DFT results

Q: What does LDA give for Rb2SO2F4 in I4/mmm?
A: The enthalpy of formation is -2.2 eV atom⁻¹.

Task: estimate the rMS-RPBEl result for Ag2ZnSiSe4 in I-4.
Answer: enthalpy of formation -0.3 eV atom⁻¹